DFT results

Crystal & Space group & Case & measured & Theory & Remark & ρ(300 K) [μΩ-cm] \\
\hline
B2 ScAg & - & 7.5 GPa & - & PBEsol & - & 21 \\
PdCu$_3$Be$_2$ & P4/mmm, tetragonal & - & - & r2SCAN & - & 7 \\
NbW$_2$ & I4/mmm, tetragonal & - & - & r2SCAN & - & 4 \\
MoSi2-type Hf$_2$Cu & - & - & - & r2SCAN & - & 31 \\
V$_7$Pt & Im$\bar{3}$m, cubic & - & - & r2SCAN & - & 23 \\
ordered Zr$_{0.5}$Ti$_{0.5}$N & P4/mmm, tetragonal & superlattice with 1/1 periodicity & - & r2SCAN & - & 26 \\
D022 TiAl3 & I4/mmm & +1.5% biaxial strain in the (001) plane & TiAl3 (I4/mmm): resistivity 20 μΩ cm (film, approximate value) & PBEsol & - & 12 \\
TiNb$_2$N$_3$ & P$\bar{6}$m2, hexagonal & - & - & PBEsol & doubtful & 33 \\